r2SCAN+rVV10 run on ruthenium iridium selenide (RuIrSe4) in Pnma, #62 finished: density = 8.92 g/cm³, energy above competing phases = 11 meV/atom, cohesive energy = 4.65 eV/atom
PBEsol+D3(BJ) run on cesium gold copper arsenide (Cs4AuCuAs2) in C2/m, #12 finished: formation energy = -0.45 eV per atom
r2SCAN+rVV10 run on C28H24N2S2 in P-1, #2 finished: bulk modulus = 12 GPa
r2SCAN+rVV10 with HSE06 band edges run on ZrSeS/MoxW1−xSe2 (x = 0.75) bilayer (remark: this method failed a lab check: barrier for holes) finished: hole barrier from the lower sheet into the upper = 0.664 eV
HSE06 run on BaFe2OS2 in Pmmn, #59 finished: electronic permittivity = 6.22, refractive index = 2.49, birefringence = 0.639, reflectance below the gap = 0.183, electronic polarisability = 18.5 Å³ per formula unit
r2SCAN run on Ta-W-Re-Al compound Ta2WRe4Al in I4/mmm, #139, (100)-oriented surface finished: work function = 4.81 eV
r2SCAN run on W-Ir-Ga compound W4Ir5Ga in P4/mmm, #123, Ir-193 Moessbauer spectrometry finished: mean isomer shift against Ir metal = 0.53 mm/s
r2SCAN run on ScS in P63/mmc finished: plasma energy (a) = 3.2 eV, plasma energy (c) = 1.8 eV
rVV10 run on GaO8PV2 in C2/m, #12, constrained to the AlGaV2O8 lattice finished: calculated band gap = 0.00 eV
r2SCAN+rVV10 run on SiTe2Y3 in Immm, #71 finished: plasma frequency = 3.58 eV, rms Fermi velocity = 6.45 ×10⁵ m/s, resistivity times mean free path = 25.5 ×10⁻¹⁶ Ω m², lowest plasma frequency = 3.24 eV, highest plasma frequency = 4.02 eV, resistivity times mean free path along best axis = 21.7 ×10⁻¹⁶ Ω m²
HSE06 run on HgBe3S2Te2 in P3m1 finished: density of states within about 0.2 eV of the Fermi level = 0.147 states/eV per atom
r2SCAN+rVV10 run on Ni(001)/Nb-ended 211 MAX-structured Nb2AlC(0001) (remark: this method failed its lab check) finished: work of separation = 5.44 J/m², work of adhesion (at most twice the metal's surface energy) = 5.44 J/m², contact angle = 30 degrees
r2SCAN run on Rh-Cu-In compound Rh2CuIn in Fm-3m, #225 finished: formation energy = -0.21 eV per atom
r2SCAN with HSE06 band edges run on tetragonal double perovskite barium yttrium tantalate, H in an interstitial position (H_i), growth conditions giving the lowest defect formation energy finished: formation energy with Fermi level at valence band top (charge +1) = -1.58 eV, formation energy with Fermi level at valence band top (charge -1) = 6.43 eV
r2SCAN+rVV10 with HSE06 band edges run on Ta5Si3(101) [I4/mcm]/InGaSb2(100) [P-4m2] [zincblende (110)] interface (remark: this method failed a lab check: a barrier's change between two metals on one substrate) finished: electron barrier = -0.0399 eV, hole barrier = 0.152 eV
r2SCAN run on Sc-Mn-Zn compound Sc3MnZn2 in P4/mmm, #123 finished: states at the Fermi level per eV per atom of its element (Sc 3d) = 1.21, states at the Fermi level per eV per atom of its element (Mn 3d) = 1.07, states at the Fermi level per eV per atom of its element (Zn 3d) = 0.020
r2SCAN run on rubidium potassium thallium oxide (RbKTl2O2) in Cm, #8 finished: distance to the next valence band = 0.77 eV
rVV10 run on ClFeMoSe4 in P4/nmm, #129 finished: density of states within about 0.4 eV of the Fermi level = 0.706 states/eV per atom, largest spin moment on one atom = 2.913 μB
HSE06 run on copper in an interstitial site at the Si(001)/SiO2 interface, abrupt-interface model, areal density 1.69 × 10¹⁴ cm⁻² (remark: a nearly equal site gives another shift; energies inside the oxide are probably several eV too high; an idealized interface; this method failed its lab check) finished: energy relative to the main interface site (as an interstitial, in the interior of Si) = -0.13 eV, energy relative to the main interface site (as an interstitial, in the interface) = 0.00 eV, energy relative to the main interface site (as an interstitial, in the interior of SiO2) = 1.37 eV
HSE06+D3(BJ) run on Ta2O5 in C2/m (remark: doubtful) finished: hole mass (harmonic mean over directions) = 2.077 m_e
r2SCAN run on Y-Mn-Pt compound YMnPt6 in P4/mmm, #123 finished: calculated band gap = 0.00 eV
PBEsol run on Sc-Ga compound Sc5Ga4 in C2/m, #12, constrained to the Sc5Pb4 lattice finished: density of states within about 0.2 eV of the Fermi level = 1.023 states/eV per atom
r2SCAN run on Ba-Y-Ag compound BaYAg2 in P4/mmm, #123 finished: shear modulus = 17.1 GPa, Young's modulus = 45.1 GPa, Poisson ratio = 0.32, density = 6.48 g/cm³, hydrostatic bulk modulus = 41.7 GPa, universal anisotropy index = 0.31
r2SCAN run on Y-Rh-Ga compound Y3Rh4Ga2 in C2/m, #12 finished: resistivity times mean free path along worst axis = 23.8 ×10⁻¹⁶ Ω m²
r2SCAN+rVV10 run on Br3Cl3GdK3 in R3, #146 finished: effective density of valence states at 300 K = 8.1e+20 per cm³, distance to the next valence band of its spin = 0.00 eV, distance to the valence top of the other spin = 0.05 eV
r2SCAN run on strontium platinum germanide (Sr2Pt5Ge4) in Fmmm, #69 finished: unscreened plasma energy of free electrons = 3.80 eV, least unscreened plasma energy over polarisations = 2.63 eV, lowest plasmon = 14.19 eV, plasmonic quality −ε1/ε2 at 633 nm = 0.20, sunlight absorbed by an opaque piece = 45 %, daylight through a 10 nm film = 36 %
r2SCAN+rVV10 run on BHO4Zn2 in P2_1, #4 finished: bulk modulus = 36 GPa
rVV10 run on C16H14IN3S2 in P1, #1, at p = 3 GPa finished: volume = 9.7 Å³ per atom
r2SCAN run on Fe2Ga2Mn6SiTi6V in C2/m, #12 finished: net magnetic moment = 0.03 μB per atom
r2SCAN run on Ti-Nb-Zn compound Ti6NbZn in P4/mmm, #123 finished: field gradient Vzz (Nb) = -5.93 ×10²¹ V/m², field gradient's asymmetry (Nb) = 0.00, quadrupole coupling size (Nb) = 45.9 MHz, highest NQR line (Nb) = 7.65 MHz, field gradient Vzz (Zn) = 1.70 ×10²¹ V/m², field gradient's asymmetry (Zn) = 0.00
r2SCAN+rVV10 with HSE06 band edges run on NbB2(0001) [P6/mmm]/SnF3(111) [Fm-3m] interface, coincidence cell 2 (remark: this method failed a lab check: a barrier's change between two metals on one substrate) finished: electron barrier = 1.48 eV, hole barrier = 2.49 eV
r2SCAN+rVV10 run on non-crystalline HfAlOx (Hf:Al = 62:38) (remark: a learned potential made the glass) finished: harmonic heat capacity (500 K) = 0.408 J/(g K), harmonic heat capacity (600 K) = 0.425 J/(g K)